First-principles data

Task: estimate the r2SCAN+rVV10 result for C19H14BrNO5 (space group P21).
Answer: 2p-projected electron count per C site in the occupied bands 2.7, carbon 2p band centre (filled states only, valence band top at zero) -4.73 eV, 1s-projected electron count per H site in the occupied bands 0.7, hydrogen 1s band centre (filled states only, valence band top at zero) -5.28 eV, 2p-projected electron count per O site in the occupied bands 4.4 and oxygen 2p band centre (filled states only, valence band top at zero) -3.82 eV